* trigonal Bi1 Pt2 Se3 [P3̄m1]: r²SCAN+rVV10 permittivity at 633 nm (ε1) -1.1, permittivity at 633 nm (ε2) 17
* orthorhombic Cd1 O3 V1 [Pnma]: r²SCAN+U elastic constant (C44) 31.3 GPa, elastic constant (C55) 35.2 GPa, elastic constant (C66) 42.5 GPa
* RbO(011) with a HfRu(110) overlayer: r²SCAN+rVV10 with HSE06 band edges (remark: this method failed a lab check: a barrier's change between two metals on one substrate) electron barrier 1.40 eV, hole barrier 2.10 eV
* hexagonal Co4 Ga2 Sc1 Ta1 [P6̄m2]: GGA-PBEsol volume 13.4 Å³/atom
* Ag1 B1 Se2, Ga on the B site (Ga_B) in a sheet, 1/8 substitution: HISS (remark: doubtful) electron affinity 3.53 eV
* Cs8Ta6O19 [I4/m]: r2SCAN meta-GGA vibrational free energy (50 K) 54 meV/atom, vibrational free energy (100 K) 50 meV/atom, vibrational free energy (200 K) 32 meV/atom, vibrational free energy (298 K) 6 meV/atom, vibrational free energy (600 K) -111 meV/atom, vibrational free energy (1000 K) -323 meV/atom
* cubic Mo2 Ta1 Zr1 [Fm3̄m]: MACE-MPA-0 (machine-learned potential) lowest optical phonon at the zone centre (negative if imaginary) 140.6 cm⁻¹
* C2N2S [Cmce], (113) surface: r²SCAN+rVV10 (remark: perhaps lowered by a distortion) surface energy 0.12 J/m2
* cubic Al1 H6 Li1 Na2 [Fm3̄m], electrons in the conduction band: r²SCAN + SOC Seebeck coefficient at 300 K (doping 1e+18 per cm³) -546 μV/K, Seebeck coefficient at 300 K (doping 1e+19 per cm³) -353 μV/K, Seebeck coefficient at 300 K (doping 1e+20 per cm³) -182 μV/K, Seebeck coefficient at 300 K (doping 1e+21 per cm³) -68 μV/K
* triclinic Ag2 Ba1 Br8 Np1 [P1̄]: r²SCAN+rVV10 hole mass (at 6° from c) 2.3 m_e, hole mass (at 5° from the normal to the ac plane) 3.7 m_e, hole mass (at 3° from a) 21 m_e
* alpha-MgSO₄, (112) surface plane: r2SCAN meta-GGA surface ionization energy 8.31 eV
* triclinic Mg₂V₂O₇: revM11 calculated widest gap near the Fermi level 10.02 eV, calculated gap between filled and empty levels 10.02 eV
* rhombohedral Cd2 O6 Sr1 U1 [R3]: r2SCAN meta-GGA nearest neighbours (U–O) 2.09 Å, nearest neighbours (Cd–O) 2.22 Å, nearest neighbours (Sr–O) 2.42 Å
* Pt5Au4 [I4/mmm], neutral Pt-on-Au antisite, 27-atom cell: r2SCAN meta-GGA mean outward shift of the defect site's first shell of neighbours -0.013 Å, largest shift of a host atom 0.022 Å
* trigonal Li14 Mn2 Se9 [P3̄]: r2SCAN meta-GGA energy above hull 11 meV/atom, cohesive energy 3.39 eV/atom, density 3.10 g/cm³
* orthorhombic Cs1 F2 H4 N1 [Pnma], F-on-N antisite defect (F_N): DD-RSH-CAM (remark: further charges may be stable) transition level above valence band (+2/0) 7.37 eV, transition level below conduction band (+2/0) 4.18 eV
* rhombohedral Cd1 Cs2 P2 Rb2 [R3̄m]: r²SCAN+rVV10 electron density of states mass 0.29 m_e, effective density of conduction states at 300 K 3.9e+18 per cm³, distance to the next conduction band 1.27 eV, hole mass 3.1 m_e, hole density of states mass 7.3 m_e, effective density of valence states at 300 K 4.9e+20 per cm³
* Al₀.₆₈₇₅Ga₀.₃₁₂₅As₀.₅Sb₀.₅/In₀.₅₆₂₅Al₀.₄₃₇₅As, pseudomorphic on InP(001): HSE06 + SOC electron barrier from the first layer into the second -0.610 eV, hole barrier from the first layer into the second 0.341 eV, calculated first layer's gap 1.562 eV, calculated second layer's gap 1.293 eV
* monoclinic Li2 Se3 Sn1 [Cc], p-type transport: r²SCAN + SOC Seebeck coefficient at 600 K (doping 1e+18 per cm³) 623 μV/K, Seebeck coefficient at 600 K (doping 1e+19 per cm³) 426 μV/K, Seebeck coefficient at 600 K (doping 1e+20 per cm³) 238 μV/K, Seebeck coefficient at 600 K (doping 1e+21 per cm³) 95 μV/K
* tetragonal Ag1 Ga1 S4 Zn2 [I4̄2m]: r2SCAN meta-GGA strongest infrared line 287 cm-1, strongest infrared line's intensity 851 km/mol, total infrared intensity 2165 km/mol, highest polar longitudinal frequency 387 cm-1
* Ti5Cu [Cmmm], Ni substituting for Cu, 1 in 6: r2SCAN meta-GGA density of states within about 0.4 eV of the Fermi level 1.356 states/eV per atom
* rhombohedral Fe3 Ge1 Sn1 [R3̄m]: r2SCAN meta-GGA reflectance (450 nm) 49 %, reflectance (550 nm) 57 %, reflectance (633 nm) 58 %, reflectance (650 nm) 58 %
* orthorhombic Ca1 O11 P4 [Cmce]: r2SCAN meta-GGA calculated band gap 6.27 eV
* tetragonal Ag3 Co3 Cu1 Pt1 [P4̄m2]: LAK density of states within about 0.2 eV of the Fermi level 0.619 states/eV per atom, spin polarisation near the Fermi level -65.74 %, largest spin moment on one atom 2.101 μB
* tetragonal Mo1 Ni6 Zn1 [P4/mmm], fixed MoPd₆Zn cell: MACE-MPA-0 (machine-learned potential) (remark: without LO-TO splitting) top optical phonon 175 cm-1
* Nb5VRu4 [C2/m]: r2SCAN meta-GGA nearest neighbours (Nb–Ru) 2.64 Å, nearest neighbours (Nb–Nb) 2.70 Å, nearest neighbours (Nb–V) 2.73 Å
* orthorhombic Cd1 O6 Pt1 Rh2 [Cmmm]: r2SCAN meta-GGA sizes of spin moments (with spin-orbit coupling, Pt) 0.18 μB, sizes of spin moments (with spin-orbit coupling, Rh) 0.31 μB, net spin moment (with spin-orbit coupling) 1.52 μB per formula unit
* orthorhombic O2 Si1 [C222₁], interstitial Cu atom (Cuᵢ): r²SCAN with HSE06 band edges transition level above valence band (+2/+1) 1.07 eV, transition level below conduction band (+2/+1) 6.42 eV, transition level above valence band (+1/0) 5.38 eV, transition level below conduction band (+1/0) 2.11 eV, transition level above valence band (0/-1) 6.03 eV, transition level below conduction band (0/-1) 1.46 eV
* ZrW₂(110) on a ZnSe(110) substrate: r²SCAN+rVV10 shortest distance across 2.50 Å, interface dipole -0.0879 eV
* PtPdTl [C2/m]: PET-OMat-S (machine-learned potential) volume 17.9 Å³/atom
* r-BS [R-3m], F on S's site, in the growth that favours it most: r²SCAN+rVV10 with HSE06 band edges formation energy with Fermi level at valence band top (charge +1) 2.42 eV, formation energy with Fermi level at valence band top (charge 0) 3.42 eV, formation energy with Fermi level at valence band top (charge -1) 5.47 eV
* trigonal Al1 B2 P3 [P3m1]: GGA-PBEsol lowest optical phonon at the zone centre (negative if imaginary) 110.1 cm⁻¹